First-principles data

| formula | symmetry | theory | remark | formation energy [eV per atom] |
|---|---|---|---|---|
| GeSi | P2₁, #4 | DFT (r2SCAN) | - | 0.01 |
| CsSrHgF₆ | Imma, #74 | DFT (r2SCAN) | - | -2.66 |
| In₂AlBSb₄ | Cm, #8 | BEEF-vdW | doubtful: it includes the strain energy of another functional's geometry | 0.18 |
| MgHf₁₂In₃ | P4/mmm, #123 | DFT (r2SCAN) | - | -0.11 |
| La₆NiIr₂ | P2₁/c, #14 | DFT (r2SCAN) | - | -0.49 |
| LaY4Al | P4/mmm | DFT (r2SCAN) | - | -0.14 |
| HfPtCu | I4mm | DFT (r2SCAN) | - | -0.79 |
| Zr₂TaAg | Pmmm, #47 | DFT (r2SCAN) | - | 0.02 |